Calculated properties

LiBeN2H5F4 [Pna21] by r2SCAN → maximum effective transverse piezoelectric stress constant of a clamped thin film 0.42 C/m², maximum piezoelectric energy-harvesting figure of merit (FOM) 3.3 GPa